First-principles data

cubic BAs, pair made of an arsenic antisite on the boron site and a substitutional carbon impurity at the arsenic site / HSE06 (remark: As_B–C_As(+1) can rearrange into a lower defect; As_B–C_As(0) can rearrange into a lower defect; As_B–C_As can rearrange into a lower defect) / donor level (1+/0) above E_v: 1.16 eV / donor level (1+/0) below E_c: 0.67 eV
amorphous O-Te (33.3 at.% Te, balance O), substitutional vanadium impurity at the tellurium site, mean value for the sites sampled / HSE06 (remark: this method failed its lab check; a learned potential made the glass; the carrier often lies away from the defect) / double acceptor level (1-/2-) above E_v: 3.00 eV / double acceptor level (1-/2-) below E_c: 0.93 eV / transition level (0/2-) above E_v: 2.67 eV / transition level (0/2-) below E_c: 1.25 eV
α-quartz SiO₂, pair made of a substitutional arsenic impurity at the silicon site and a substitutional magnesium impurity at the silicon site / HSE06 / acceptor level (0/1-) above E_v: 2.12 eV / acceptor level (0/1-) below E_c: 5.66 eV
La₂Ag₂O₂TeSe in P4mm, No. 99, selenium vacancy defect / DD-RSH-CAM / double donor level (2+/1+) above E_v: 0.49 eV / double donor level (2+/1+) below E_c: 1.88 eV / donor level (1+/0) above E_v: 0.63 eV / donor level (1+/0) below E_c: 1.74 eV / acceptor level (0/1-) above E_v: 2.24 eV / acceptor level (0/1-) below E_c: 0.12 eV
CaGe2O5 in Pbam, Li on Ca's site / HSE06 (remark: further charges may be stable) / acceptor level (0/1-) above E_v: 1.10 eV / acceptor level (0/1-) below E_c: 3.77 eV
Mg₂TaN₃ in C2/m, No. 12, substitutional oxygen impurity at the nitrogen site, 8j, frac. coords. 0.25 0.17 0.27 / r²SCAN with HSE06 band edges (remark: further charges may be stable) / donor level (1+/0) above E_v: 2.13 eV / donor level (1+/0) below E_c: 0.00 eV
InP, substitutional gallium impurity at the phosphorus site / r²SCAN / acceptor level (0/1-) above E_v: 0.54 eV / double acceptor level (1-/2-) above E_v: 0.85 eV
Rb2K2OI2 in I4/mmm, I on O's site / r²SCAN+rVV10 with HSE06 band edges (remark: further charges may be stable) / donor level (1+/0) above E_v: 2.30 eV / donor level (1+/0) below E_c: 0.14 eV